Computed values

[r2SCAN+rVV10] BiCa4SbO [I4mm]: vibrational entropy S_vib at T = 50 K = 28.0 J/(mol K), vibrational entropy S_vib at T = 100 K = 86.1 J/(mol K), vibrational entropy S_vib at T = 200 K = 178.5 J/(mol K), vibrational entropy S_vib at T = 298 K = 241.5 J/(mol K), vibrational entropy S_vib at T = 600 K = 359.1 J/(mol K), vibrational entropy S_vib at T = 1000 K = 447.3 J/(mol K)
[r²SCAN] ZnAgY2As2O2 [P-4m2]: convex hull distance ΔE_hull = 76 meV per atom, E_coh = 4.91 eV per atom, Fermi-level density of states = 0.18 per eV per atom, Sommerfeld constant without mass enhancement = 3.36 mJ/(mol K²), ρ = 6.25 g/cm^3